Sr3SiO5 in P4/ncc was studied in r²SCAN+U, at the ground state's structure, where its estimated energy of the trivalent cerium 5d state below the bottom of the conduction band equals 1.21 eV.